{"formula": "Cd5OS4", "sg": "I-4, #82", "xc": "r2SCAN+rVV10", "unit cell volume [Å³]": 457.2, "number of atoms in the cell": 20}
{"formula": "N9Ti8", "sg": "I4/mmm, #139", "xc": "DFT (r2SCAN)", "unit cell volume (Z = 2) [Å³]": 333.5}
{"formula": "K2Na2O4Si", "sg": "C2/m, #12", "xc": "PET-OMat-S (machine-learned potential)", "unit cell volume [Å³]": 257.7, "number of atoms in the cell": 18}
{"formula": "TiNbN2", "sg": "R-3m", "xc": "DFT (r2SCAN)", "unit cell volume (hexagonal axes) [Å³]": 121.2, "number of formula units Z": 3}
{"formula": "Ge3HfO8", "sg": "P-42m, #111", "xc": "SevenNet-0 (machine-learned potential)", "unit cell volume [Å³]": 124.7, "number of formula units Z": 1, "volume per atom [Å³]": 10.40}
{"formula": "Pb5Hf4ZrO15", "sg": "R3m", "xc": "DFT (r2SCAN)", "unit cell volume (hexagonal axes) [Å³]": 1084, "number of formula units Z": 3, "volume per atom [Å³]": 14.46}
{"formula": "O2Rb2Zn", "sg": "I4/mmm, #139", "xc": "DFT-PBE", "unit cell volume (Z = 2) [Å³]": 242.3}
{"formula": "PuB2C2", "sg": "P4/mbm", "xc": "DFT (r2SCAN)", "unit cell volume (Z = 2) [Å³]": 106.5}
{"formula": "Fe2Co3Ni", "sg": "C2/m", "xc": "DFT-PBEsol", "unit cell volume (Z = 2) [Å³]": 128.4}
{"formula": "CoGa2Rh3", "sg": "P2/m, #10", "xc": "hybrid DFT (HSE06)", "unit cell volume (Z = 1) [Å³]": 80.50}
{"formula": "NaLi2Al3F12", "sg": "C2/c", "xc": "r2SCAN+rVV10", "unit cell volume [Å³]": 971.3, "number of atoms in the cell": 72}
{"formula": "Mg5Se2Te3", "sg": "I-4m2, #119", "xc": "optB88-vdW", "unit cell volume [Å³]": 615.3, "number of formula units Z": 2}